PbSe (lead monoselenide) (#166); HSE06 with spin-orbit coupling; SOC-included electronic gap at the HSE06 level: 0.16 eV; E_inv (HSE06, negative for inverted bands): -0.18 eV; topological energy gap from the HSE06 hybrid functional: 0.16 eV